First-principles data

phonons alone in PBEsol, at 300 K run on N4 Y1 Zr3 [#65] finished: electronic mean free path ℓ at T = 300 K = 6.8 nm